DFT results

[r2SCAN meta-GGA] orthorhombic TiNb2B4 (space group Immm): net magnetic moment = 0.00 μB per formula unit
[r2SCAN meta-GGA] orthorhombic IrCuAl2 (space group Cmme): total spin moment per formula unit = 0.00 μB
[r2SCAN meta-GGA] 6H-perovskite LiBa3Ir2O9: net moment per formula unit = 0.00 μB
[r2SCAN+D4] monoclinic Ba2CuTeO6 (space group C2/m) (remark: in its own antiferromagnetic order): net magnetic moment = 0.00 μB per formula unit
[r2SCAN meta-GGA] MgMnPdPt (space group I-4m2): total magnetic moment = 0.00 μB per formula unit
[r2SCAN+U] Mg6FeO8 (space group Fm-3m): net magnetic moment = 0.00 μB/formula unit
[r2SCAN meta-GGA] rhombohedral InAl3(BO3)4 (space group R32): magnetic moment = 0.00 μB per formula unit
[r2SCAN meta-GGA] Lu2ScTiO6 (space group I4/m) (remark: another spin order may be lower): total spin moment per formula unit = 0.92 μB
[r2SCAN meta-GGA] monoclinic Nd4Cu2O7 (space group C2/m) (remark: 4f moments left out): total magnetic moment = 0.00 μB per formula unit
[optB88-vdW] MgNi5 (space group Cmmm): magnetic moment = 1.89 μB per formula unit
[HSE03] cubic Rb2CsRuF6 (space group Fm-3m) (remark: another spin order may be lower): net magnetic moment = 1.0 μB/formula unit
[r2SCAN meta-GGA] β-HfB2O5: magnetic moment = 0.00 μB/formula unit
[DFT (PBE)] tetragonal Co4W4Si7 (space group I4/mmm): net moment per formula unit = 0.00 μB
[r2SCAN meta-GGA] cubic RbW4O12 (space group Im-3m): net magnetic moment = 0.00 μB per formula unit
[HSE06 hybrid DFT] CaAl2Si2-type BaCd2As2 (space group P-3m1): total spin moment = 0.00 μB/formula unit
[r2SCAN meta-GGA] orthorhombic BaCrSe2 (space group Pmmn) (remark: the magnetic order is undecided): magnetic moment = 4.0 μB per formula unit
[DFT (PBEsol)] tetragonal LaNi4P3 (space group P4/mmm): net magnetic moment = 0.00 μB/formula unit
[r2SCAN meta-GGA] hexagonal Sc2N (space group P6_3/mmc): net moment per formula unit = 0.00 μB
[r2SCAN meta-GGA] orthorhombic Ba3ZnIn (space group Cmcm): magnetic moment = 0.00 μB/formula unit
[DFT (PBEsol)] cubic Fe5AlS8 (space group F-43m): net magnetic moment = 0.00 μB per formula unit
[HSEsol] α-vanadium pentoxide (space group Pmmn): total spin moment = 0.00 μB/formula unit
[r2SCAN meta-GGA] trigonal Zn8Ti6V6N9 (space group P-3): total spin moment per formula unit = 0.00 μB
[r2SCAN meta-GGA] rhombohedral KMg4P3 (space group R-3m): total spin moment = 0.00 μB per formula unit
[optB88-vdW+SOC] tetragonal ZrCrAl6 (space group P4/mmm): net magnetic moment = 1.52 μB per formula unit
[r2SCAN meta-GGA] hexagonal W7ReC8 (space group P-6m2): total magnetic moment = 0.00 μB per formula unit
[r2SCAN meta-GGA] orthorhombic lutetium(III) telluride (space group Fddd): total spin moment = 0.00 μB/formula unit
[r2SCAN meta-GGA] BaMnSbSe4 (space group P4/nbm): total magnetic moment = 0.00 μB per formula unit
[r2SCAN meta-GGA] orthorhombic ZnAlB6 (space group Cmce): total spin moment = 0.00 μB/formula unit
[r2SCAN meta-GGA] tetragonal CsRbTaVN4 (space group I-4): total magnetic moment = 0.00 μB/formula unit
[r2SCAN meta-GGA] trigonal Fe5CoSe6 (space group P-3m1) (remark: doubtful: the cells may be in different spin or electronic states, so their differences needn't come from the stated change; another spin order may be lower): magnetic moment per formula unit = 16.24 μB
[r2SCAN+rVV10] Cu5AlO3S (space group P1): net magnetic moment = 0.00 μB/formula unit
[r2SCAN+U] rhombohedral lithium cobalt oxide (space group R3m): magnetic moment = 0.00 μB per formula unit